Computed values

When trigonal GaInSb2 (P3m1) is calculated with DFT (PBEsol), the volume of the conventional unit cell is 126.2 Å³ and the number of formula units Z is 1.
When Pb2SSe (R-3m) is calculated with DFT (r2SCAN), the volume of the conventional unit cell (hexagonal axes) is 333.6 Å³ and the number of atoms in the cell is 12.
We ran DFT (PBEsol) on tetragonal ordered Cs0.5K0.5NaTe (P4mm) and found that its unit cell volume (6 atoms) is 221.2 Å³.
We ran DFT (PBEsol) on Ti2PSb (P63/mmc) and found that its unit-cell volume is 139.7 Å³ and its number of formula units Z is 2.
We ran DFT-LDA on Rb2CO3 (P21/c) and found that its unit cell volume (Z = 4) is 391.0 Å³.
When monoclinic Zn8Sb15IF64 (Cm) is calculated with rev-vdW-DF2, the cell volume is 2621 Å³ and the number of formula units Z is 2.
When Pb2NbSnO6 (P4/mmm) is calculated with SevenNet-l3i5 (machine-learned potential), the conventional cell volume (Z = 1) is 140.3 Å³.
When BZrN2Cl (I-4m2) is calculated with DFT (r2SCAN), the cell volume is 137.8 Å³ and the number of atoms in the cell is 10.
When hexagonal ZnCuZr (P-6m2) is calculated with DFT (r2SCAN), the unit cell volume (Z = 1) is 47.55 Å³.
When trigonal TaSr5Sb3O15 (P3m1) is calculated with DFT (r2SCAN), the unit-cell volume is 320.5 Å³ and the number of formula units Z is 1.
When orthorhombic Li8O2Br3Cl (Amm2) is calculated with vdW-DF3-opt2, the volume of the conventional unit cell is 405.5 Å³ and the number of formula units Z is 2.
We ran DFT (r2SCAN) on rhombohedral InScCu2O4 (R-3m) and found that its unit cell volume (hexagonal axes, Z = 3) is 316.3 Å³.
When tetragonal TeS2 (P4_12_12) is calculated with DFT (r2SCAN), the unit cell volume (12 atoms) is 333.2 Å³ and the volume per atom is 27.77 Å³.
When rhombohedral BiAs (R3m) is calculated with DFT-LDA, the unit cell volume (hexagonal axes, Z = 3) is 159.9 Å³ and the volume per atom is 26.65 Å³.
We ran DFT-LDA on Sn2Si (P-3m1) and found that its unit cell volume is 171.7 Å³ and its number of atoms in the cell is 6.
We ran DFT (r2SCAN) on rhombohedral Hf5Al2N3 (R-3m) and found that its conventional cell volume (hexagonal axes) is 443.1 Å³ and its number of formula units Z is 3.
We ran PET-OMat-S+D3(BJ) (machine-learned potential) on triclinic AlGa2Ag3SeS5 (P1) and found that its unit cell volume is 518.7 Å³ and its number of atoms in the cell is 24.
When hexagonal InPt5 (P-62m) is calculated with DFT (r2SCAN), the unit cell volume (Z = 1) is 95.87 Å³.
We ran EAM (force field) on monoclinic Mo6W (C2/m) and found that its unit cell volume (14 atoms) is 219.8 Å³.
We ran PET-OMAD-S (machine-learned potential) on rhombohedral Si5CGe4 (R3m) and found that its unit cell volume (hexagonal axes) is 567.4 Å³ and its number of atoms in the cell is 30.
We ran PBE+D3(BJ) on orthorhombic TaW3Se6Te2 (Pmm2) and found that its volume of the unit cell is 256.4 Å³ and its number of formula units Z is 1.
When tetragonal Al4As3PO16 (I-4) is calculated with DFT (PBEsol), the conventional cell volume (Z = 2) is 777.4 Å³ and the volume per atom is 16.20 Å³.
When cubic Ga2PbO4 (Fd-3m) is calculated with DFT (PBEsol), the unit cell volume (Z = 8) is 713.6 Å³.
When monoclinic Li6Na3K3As4 (Cm) is calculated with DFT (PBEsol), the unit cell volume is 827.4 Å³ and the number of formula units Z is 2.
When cubic ordered HgTe0.75S0.25 (P-43m) is calculated with DFT (r2SCAN), the volume of the conventional unit cell is 264.0 Å³ and the number of atoms in the cell is 8.
When SrPdIn3Ga (Cm) is calculated with hybrid DFT (HSE06), the cell volume V (Z = 4) is 566.0 Å³ and the volume per atom is 23.58 Å³.
When rhombohedral Ge5SSe3Te (R3m) is calculated with DFT-LDA (remark: doubtful: it relaxed to a cell whose proportions differ from the given one's by over 8%), the cell volume (hexagonal axes) is 665.7 Å³ and the number of formula units Z is 3.
When wurtzite GaN is calculated with HISS, the cell volume is 44.55 Å³, the number of atoms in the cell is 4 and the volume per atom is 11.14 Å³.
When monoclinic AuPO4 (C2/c) is calculated with SevenNet-0 (machine-learned potential), the unit cell volume (Z = 4) is 362.3 Å³.
We ran PET-MAD-S 1.6 (machine-learned potential) on monoclinic SnNaF2Br (P2_1/m) and found that its cell volume V is 207.1 Å³, its number of atoms in the cell is 10 and its volume per atom is 20.71 Å³.
We ran r2SCANh on triclinic MoTa7SnLa7O32 (P1) and found that its unit cell volume (Z = 1) is 659.5 Å³.
When orthorhombic MoTa2CN2 (Amm2) is calculated with PET-OMat-S (machine-learned potential), the unit cell volume is 137.4 Å³ and the number of formula units Z is 2.